DFT results

[r2SCAN] Si3O6S (P21): volume of the unit cell (Z = 4) = 614.4 Å³
[HSE06] Zn3NiMgLi (R3m): volume of the conventional unit cell (hexagonal axes, Z = 3) = 272.2 Å³
[PET-OMAD-S (machine-learned potential)] Ga3Ta3B (Imm2): unit cell volume = 202.5 Å³, number of atoms in the cell = 14
[r2SCAN] PdFe4Hf5 (P4/mmm): unit cell volume = 160.8 Å³, number of atoms in the cell = 10
[r2SCAN] BeRe5Zr3 (R-3): volume of the unit cell (hexagonal axes, 108 atoms) = 1799 Å³
[r2SCAN] D019 GaMn3: unit cell volume (8 atoms) = 116.2 Å³, volume per atom = 14.52 Å³
[PET-OMat-S+D3(BJ) (machine-learned potential)] beta-GaS (P63/mmc): unit cell volume = 171.7 Å³, number of formula units Z = 4
[optB88-vdW] W4S3Se4Te (P3m1): volume of the conventional unit cell = 251.4 Å³, number of formula units Z = 1, volume per atom = 20.95 Å³
[r2SCAN+D3(BJ)] Bi2Se2Te (Immm): unit cell volume (10 atoms) = 334.9 Å³
[r2SCAN] InAuPd4 (C2/m): conventional cell volume (12 atoms) = 192.4 Å³
[r2SCAN+rVV10] ordered Mg0.5Cd0.5Te (I-42d): cell volume V (16 atoms) = 543.5 Å³
[PBE+U] Fe3SmSr2O8 (P4/mmm): volume of the conventional unit cell (14 atoms) = 182.8 Å³
[r2SCAN] Y2MgAl2 (Cmmm): volume of the unit cell = 240.3 Å³, number of formula units Z = 2
[r2SCAN] In2CuAgPd3Ni (Pm): unit cell volume (8 atoms) = 123.6 Å³
[SevenNet-0 (machine-learned potential)] hcp Pd (P63/mmc): unit-cell volume = 30.94 Å³, number of atoms in the cell = 2, volume per atom = 15.47 Å³
[r2SCAN] Ga6Ru5Fe (Immm): unit cell volume = 325.0 Å³, number of atoms in the cell = 24
[r2SCAN+rVV10] Ag2LiSbS4 (I-4): volume of the unit cell = 365.6 Å³, number of formula units Z = 2, volume per atom = 22.85 Å³
[PBEsol] rutile HfO2 (P42/mnm): conventional cell volume (Z = 2) = 74.02 Å³
[r2SCAN+rVV10] KF·2H2O (Pmc21): conventional cell volume (Z = 2) = 178.9 Å³
[PBEsol] Ti2WNbO8 (Immm): cell volume V = 261.4 Å³, number of formula units Z = 2
[r2SCAN] Nb2CuS6 (P-1): volume of the conventional unit cell = 196.8 Å³, number of atoms in the cell = 9
[PET-OMat-S (machine-learned potential)] Ga2Cu3Ag3 (Pmmm): conventional cell volume (Z = 1) = 120.7 Å³, volume per atom = 15.09 Å³
[r2SCAN] ReLaCs2N4 (I-4): cell volume (Z = 2) = 373.3 Å³, volume per atom = 23.33 Å³
[PBEsol] RuPbO3 (Pm-3m): volume of the unit cell = 60.61 Å³, number of atoms in the cell = 5
[HSE06] LaLuScAu3 (I4/mmm): volume of the conventional unit cell (24 atoms) = 542.2 Å³
[r2SCAN] Sr2BaS3 (I4/mmm): unit cell volume = 354.8 Å³, number of formula units Z = 2
[r2SCAN-L] AgCaAs (F-43m): unit cell volume = 280.6 Å³, number of atoms in the cell = 12
[LAK] InCuPt2 (Pmmm): volume of the conventional unit cell (Z = 1) = 64.95 Å³
[r2SCAN] KSbSe2 (P4/mbm): volume of the conventional unit cell = 236.0 Å³, number of atoms in the cell = 8
[r2SCAN+D3(BJ)-ATM] Zn4S3Se (P3m1): conventional cell volume = 160.9 Å³, number of formula units Z = 1
[r2SCAN] GaInAu6Sr2 (C2/m): unit cell volume (20 atoms) = 482.4 Å³, volume per atom = 24.12 Å³
[r2SCAN] gamma-CuTi: unit cell volume (4 atoms) = 56.59 Å³